Simulation summary

N-site O in β-Si3N4 was studied in HSE, where its metastable (+/0) charge transition level above the VBM equals 4.14 eV and its metastable (+/0) charge transition level below the CBM equals 1.63 eV.
A pair made of Hf-site Si and a N interstitial defect in m-HfO2 was studied in r²SCAN (remark: the host may rearrange around Si_Hf–N_i(-3)), where its metastable (2-/3-) charge transition level above the VBM equals 1.64 eV.